Computed values

With DFT-r2SCAN, we obtain for CsCl-type MgRh a phonon cut-off frequency ν_max of 332 cm-1, an average phonon wavenumber of 205 cm-1, a TD derived from the average phonon frequency of 394 K, a largest phonon DOS gap of 102 cm-1, a phonon zero-point energy EZP of 38.2 meV/atom and a specific heat at constant volume at 298 K of 0.357 J/g·K.